Simulation summary

r2SCAN+rVV10 run on BaTiO3(100) (P4mm) on top of Y2S3(10-1) (P21/m) finished: shortest interatomic distance across the interface = 2.32 Å
r2SCAN+rVV10 run on amorphous Si65Al23Ba12 oxynitride with 19% N (remark: a learned potential made the glass) finished: site-averaged Al Born charge = 2.72 e, site-averaged Ba Born charge = 2.65 e, site-averaged N Born charge = -2.05 e, site-averaged O Born charge = -1.79 e, site-averaged Si Born charge = 3.10 e